Calculated properties

## V4Mn3Fe (Pmmm)
r2SCAN results
remark: may be wrong, to judge by measurements
Curie temp.: 2640 K
T_MFA: 3560 K
Weiss constant θ: -6420 K
bandwidth of spin-wave excitations: 920 meV